{"compound": "Cm2Sn2O7", "space_group": "Fd-3m", "method": "r2SCAN shifted to the HSE06 gap", "RI (long-wavelength limit)": 2.02, "ε∞": 4.09, "RI at 589 nm": 2.06, "reciprocal dispersive power": 37, "photon energy hν at the 1 per micron onset of direct absorption [eV]": 4.42, "calculated energy difference ΔE (absorption onset minus band gap) [eV]": 0.88}
{"compound": "C12H16AgClN4O6", "space_group": "P-421c", "method": "r2SCAN+rVV10 shifted to the HSE06 gap", "RI (long-wavelength limit)": 1.59, "ε∞": 2.53, "RI at 589 nm": 1.61, "zero-frequency electronic birefringence Δn(0)": 0.060, "birefringence Δn at 589 nm": 0.064, "reciprocal dispersive power": 55}
{"compound": "PtTi3S8", "space_group": "R-3m", "method": "r2SCAN+rVV10 shifted to the HSE06 gap", "RI (long-wavelength limit)": 3.85, "ε∞": 14.8, "RI at 589 nm": 2.72, "zero-frequency electronic birefringence Δn(0)": 1.297, "birefringence Δn at 589 nm": 0.393, "photon energy hν at the 1 per micron onset of direct absorption [eV]": 0.79}
{"compound": "NaNp2F9", "space_group": "Pnma", "method": "r2SCAN shifted to the HSE06 gap", "RI (long-wavelength limit)": 1.60, "ε∞": 2.57, "RI at 589 nm": 1.62, "zero-frequency electronic birefringence Δn(0)": 0.023, "birefringence Δn at 589 nm": 0.029, "reciprocal dispersive power": 40}
{"compound": "BaCo4Sb2O12", "space_group": "I4/m", "method": "r2SCAN+U shifted to the HSE06 gap", "RI (long-wavelength limit)": 2.15, "ε∞": 4.60, "RI at 589 nm": 2.22, "zero-frequency electronic birefringence Δn(0)": 0.106, "birefringence Δn at 589 nm": 0.115, "reciprocal dispersive power": 22}
{"compound": "BaAsS3", "space_group": "P21/c", "method": "r2SCAN+rVV10 shifted to the HSE06 gap", "RI (long-wavelength limit)": 2.30, "ε∞": 5.30, "RI at 589 nm": 2.43, "zero-frequency electronic birefringence Δn(0)": 0.075, "birefringence Δn at 589 nm": 0.064, "reciprocal dispersive power": 12}
{"compound": "Ca3Zr2O7", "space_group": "Cmcm", "method": "r2SCAN shifted to the HSE06 gap", "RI (long-wavelength limit)": 1.94, "ε∞": 3.76, "RI at 589 nm": 1.98, "zero-frequency electronic birefringence Δn(0)": 0.051, "birefringence Δn at 589 nm": 0.055, "reciprocal dispersive power": 38}
{"compound": "Na2GeTeS4", "space_group": "I-4", "method": "r2SCAN shifted to the HSE06 gap", "RI (long-wavelength limit)": 2.56, "ε∞": 6.56, "RI at 589 nm": 2.83, "zero-frequency electronic birefringence Δn(0)": 0.562, "birefringence Δn at 589 nm": 0.774, "photon energy hν at the 1 per micron onset of direct absorption [eV]": 2.72}
{"compound": "Eu3P3N7", "space_group": "P2/c", "method": "r2SCAN shifted to the HSE06 gap", "RI (long-wavelength limit)": 2.29, "ε∞": 5.23, "RI at 589 nm": 2.53, "zero-frequency electronic birefringence Δn(0)": 0.079, "birefringence Δn at 589 nm": 0.172, "photon energy hν at the 1 per micron onset of direct absorption [eV]": 2.41}
{"compound": "β-MoO3", "space_group": "P21/c", "method": "r2SCAN shifted to the HSE06 gap", "RI (long-wavelength limit)": 2.34, "ε∞": 5.48, "RI at 589 nm": 2.46, "zero-frequency electronic birefringence Δn(0)": 0.223, "birefringence Δn at 589 nm": 0.282, "reciprocal dispersive power": 14, "lab value": "MoO3 (Pnma): refractive index = 2.3, electronic permittivity = 5 (300 K, average over directions)"}
{"compound": "KGe2V3O9", "space_group": "P63/mmc", "method": "r2SCAN+U shifted to the HSE06 gap", "RI (long-wavelength limit)": 1.85, "ε∞": 3.41, "RI at 589 nm": 1.91, "zero-frequency electronic birefringence Δn(0)": 0.187, "birefringence Δn at 589 nm": 0.253, "reciprocal dispersive power": 14}
{"compound": "Rb2TlZrOF5", "space_group": "I4mm", "method": "r2SCAN shifted to the HSE06 gap", "RI (long-wavelength limit)": 1.62, "ε∞": 2.61, "RI at 589 nm": 1.64, "zero-frequency electronic birefringence Δn(0)": 0.105, "birefringence Δn at 589 nm": 0.116, "reciprocal dispersive power": 37}
{"compound": "KAuO2", "space_group": "Cmcm", "method": "r2SCAN shifted to the HSE06 gap", "RI (long-wavelength limit)": 1.90, "ε∞": 3.61, "RI at 589 nm": 1.95, "zero-frequency electronic birefringence Δn(0)": 0.481, "birefringence Δn at 589 nm": 0.538, "reciprocal dispersive power": 23}
{"compound": "Na2PbHgF8", "space_group": "P2/m", "method": "r2SCAN shifted to the HSE06 gap", "RI (long-wavelength limit)": 1.52, "ε∞": 2.31, "RI at 589 nm": 1.54, "zero-frequency electronic birefringence Δn(0)": 0.078, "birefringence Δn at 589 nm": 0.084, "reciprocal dispersive power": 39}
{"compound": "CsInAl2Cl8", "space_group": "R-3", "method": "r2SCAN+rVV10 shifted to the HSE06 gap", "RI (long-wavelength limit)": 1.71, "ε∞": 2.93, "RI at 589 nm": 1.74, "zero-frequency electronic birefringence Δn(0)": 0.003, "birefringence Δn at 589 nm": 0.003, "reciprocal dispersive power": 32}
{"compound": "C8H12FN7O3", "space_group": "P-1", "method": "r2SCAN+rVV10 shifted to the HSE06 gap", "RI (long-wavelength limit)": 1.76, "ε∞": 3.10, "RI at 589 nm": 1.81, "zero-frequency electronic birefringence Δn(0)": 0.447, "birefringence Δn at 589 nm": 0.498, "reciprocal dispersive power": 23}
{"compound": "Fr2HfS3", "space_group": "Cmcm", "method": "r2SCAN+rVV10 shifted to the HSE06 gap", "RI (long-wavelength limit)": 2.10, "ε∞": 4.42, "RI at 589 nm": 2.21, "zero-frequency electronic birefringence Δn(0)": 0.099, "birefringence Δn at 589 nm": 0.169, "reciprocal dispersive power": 12}
{"compound": "BaLaAuO3", "space_group": "Cmcm", "method": "r2SCAN shifted to the HSE06 gap", "RI (long-wavelength limit)": 2.08, "ε∞": 4.31, "RI at 589 nm": 2.14, "zero-frequency electronic birefringence Δn(0)": 0.084, "birefringence Δn at 589 nm": 0.092, "reciprocal dispersive power": 22}
{"compound": "C13H10ClNO", "space_group": "P-1", "method": "r2SCAN+rVV10 shifted to the HSE06 gap", "RI (long-wavelength limit)": 1.85, "ε∞": 3.44, "RI at 589 nm": 1.92, "zero-frequency electronic birefringence Δn(0)": 0.472, "birefringence Δn at 589 nm": 0.554, "reciprocal dispersive power": 17}
{"compound": "Cs2Li3FeO4", "space_group": "Ibam", "method": "r2SCAN+U shifted to the HSE06 gap", "RI (long-wavelength limit)": 1.81, "ε∞": 3.27, "RI at 589 nm": 1.84, "zero-frequency electronic birefringence Δn(0)": 0.025, "birefringence Δn at 589 nm": 0.030, "reciprocal dispersive power": 32}
{"compound": "C10H8F3NO3S", "space_group": "P21", "method": "r2SCAN+rVV10 shifted to the HSE06 gap", "RI (long-wavelength limit)": 1.69, "ε∞": 2.86, "RI at 589 nm": 1.72, "zero-frequency electronic birefringence Δn(0)": 0.123, "birefringence Δn at 589 nm": 0.135, "reciprocal dispersive power": 33}
{"compound": "C13H8N4O", "space_group": "P-1", "method": "r2SCAN+rVV10 shifted to the HSE06 gap", "RI (long-wavelength limit)": 1.80, "ε∞": 3.24, "RI at 589 nm": 1.85, "zero-frequency electronic birefringence Δn(0)": 0.364, "birefringence Δn at 589 nm": 0.407, "reciprocal dispersive power": 24}
{"compound": "C6H6CuN2O4", "space_group": "C2/c", "method": "r2SCAN+rVV10 shifted to the HSE06 gap", "RI (long-wavelength limit)": 1.73, "ε∞": 2.99, "RI at 589 nm": 1.76, "zero-frequency electronic birefringence Δn(0)": 0.169, "birefringence Δn at 589 nm": 0.179, "reciprocal dispersive power": 29}
{"compound": "KTcCl5", "space_group": "P-1", "method": "r2SCAN+rVV10 shifted to the HSE06 gap", "RI (long-wavelength limit)": 2.05, "ε∞": 4.21, "RI at 589 nm": 2.18, "zero-frequency electronic birefringence Δn(0)": 0.051, "birefringence Δn at 589 nm": 0.050, "photon energy hν at the 1 per micron onset of direct absorption [eV]": 2.92}
{"compound": "C8H7CoNO5", "space_group": "P-1", "method": "r2SCAN+rVV10 shifted to the HSE06 gap", "RI (long-wavelength limit)": 1.78, "ε∞": 3.17, "RI at 589 nm": 1.83, "zero-frequency electronic birefringence Δn(0)": 0.363, "birefringence Δn at 589 nm": 0.405, "reciprocal dispersive power": 24}
{"compound": "AuSbSe3", "space_group": "C2/m", "method": "r2SCAN+rVV10 shifted to the HSE06 gap", "RI (long-wavelength limit)": 4.65, "ε∞": 21.6, "RI at 589 nm": 3.42, "zero-frequency electronic birefringence Δn(0)": 2.558, "birefringence Δn at 589 nm": 2.221, "photon energy hν at the 1 per micron onset of direct absorption [eV]": 0.77}
{"compound": "LiHSO4", "space_group": "P21/c", "method": "r2SCAN+rVV10 shifted to the HSE06 gap", "RI (long-wavelength limit)": 1.53, "ε∞": 2.34, "RI at 589 nm": 1.54, "zero-frequency electronic birefringence Δn(0)": 0.053, "birefringence Δn at 589 nm": 0.054, "reciprocal dispersive power": 90}
{"compound": "Sr2NF", "space_group": "R-3m", "method": "r2SCAN shifted to the HSE06 gap", "RI (long-wavelength limit)": 2.06, "ε∞": 4.24, "RI at 589 nm": 2.20, "zero-frequency electronic birefringence Δn(0)": 0.012, "birefringence Δn at 589 nm": 0.009, "photon energy hν at the 1 per micron onset of direct absorption [eV]": 2.72}